formula; symmetry; system; functional; remark; volume [Å³ per atom]
TlK₅Br₆; #12; -; r2SCAN+rVV10; -; 35.2
Al₂RuHf; #216; -; DFT-r2SCAN; -; 15.6
Bi₇SbO₁₂; #1; -; DFT-r2SCAN; -; 17.1
Hf₆Al₆Ga₆ScLa₆Ca₆SbO₄₈; #1; -; DFT-r2SCAN; -; 12.9
CdTi₂Br₄; #12; -; PET-OMat-S (machine-learned potential); doubtful: it relaxed to a cell whose proportions differ from the given one's by over 8%; 32.0
Ag2Zn3SiAs4; Pmma; -; r2SCAN+rVV10; -; 20.1
PbCdTl₂S₄; #125; -; SevenNet-0 (machine-learned potential); -; 26.6
CoLaMg₂Ba; #123; -; SevenNet-l3i5 (machine-learned potential); -; 29.5
Tl3Mn2Br8; C2/m; -; r2SCAN+U+rVV10; -; 33.7
ordered Si₀.₅Ge₀.₅; #8; at 3 GPa; SevenNet-0 (machine-learned potential); -; 21.1
MoW₄Nb₂Ta; #166; -; DFT-PBEsol; -; 16.2
Sc4Co3; R-3m; -; DFT-r2SCAN; -; 17.2
CuSc₄C₂; #63; -; DFT-r2SCAN; -; 16.1
GaIn₈Si; #1; -; GAM; -; 24.9
FeSn3Se; Pm-3m; -; DFT-r2SCAN; -; 23.3
Hf3InN; Pmmm; -; SCAN; -; 17.5
Ba3HfSe5; P4/mbm; -; DFT-r2SCAN; -; 32.7
Pb₄SSe₂Te; #123; -; GFN1-xTB (tight binding); -; 26.4
Ir7RhNi2; P3m1; +3% uniaxial strain along [0001]; DFT-r2SCAN; -; 13.7
HgCoS₄C₄N₄; #82; -; DFT-r2SCAN; -; 20.2
Al2PBi; R-3m; -; DFT-r2SCAN; -; 20.7
Ru2TiGe; P4/mmm; -; DFT-HSE06; -; 13.6
Li4NiNbO6; C2; -; r2SCAN+U; -; 8.9
Heusler SnHfRu₂; -; -; DFT (LDA); -; 15.8